## L12 CrNi<sub>3</sub>
MEAM (force field) results
unit cell volume: 44.46 Å³
number of formula units Z: 1

## Pt<sub>7</sub>NiGeSi<sub>7</sub> (Pm)
r²SCAN+rVV10 results
volume of the conventional unit cell (Z = 1): 236.9 Å³

## Nb<sub>2</sub>PdNiZn<sub>2</sub>In<sub>2</sub> (P-4m2)
BEEF-vdW results
cell volume V: 135.7 Å³
number of atoms in the cell: 8

## TaNbO<sub>5</sub> (Cm)
OFR2 results
remark: doubtful: it relaxed to a cell whose proportions differ from the given one's by over 8%
unit cell volume (14 atoms): 241.2 Å³

## Sr6Ir3Zn2Cd (Cm)
DFT-PBEsol results
unit cell volume (24 atoms): 780.4 Å³
volume per atom: 32.52 Å³

## Cu<sub>4</sub>Zn<sub>2</sub>SiGeS<sub>8</sub> (Pm)
DFT-HSE06 results
volume of the unit cell: 298.0 Å³
number of atoms in the cell: 16

## Ni<sub>5</sub>BiIn<sub>9</sub> (P31m)
DFT-PBEsol results
unit cell volume (Z = 1): 292.8 Å³

## Sc<sub>4</sub>FeTe (C2/c)
SevenNet-l3i5 (machine-learned potential) results
volume of the conventional unit cell: 517.0 Å³
number of atoms in the cell: 24

## FrRbS<sub>4</sub> (C2/m)
SG4 results
cell volume V: 354.2 Å³
number of formula units Z: 2

## InGaAl₄Bi₂Sb₄ (#8)
DFT-PBEsol results
unit-cell volume: 742.6 Å³
number of atoms in the cell: 24

## Mg3Mn3Se4Te2 (P3m1)
DFT-r2SCAN results
remark: not the ground state
conventional cell volume: 338.2 Å³
number of atoms in the cell: 12

## Cs2NaPt3RhTe6 (R-3m)
r²SCAN+rVV10 results
unit-cell volume (hexagonal axes, Z = 3): 1182 Å³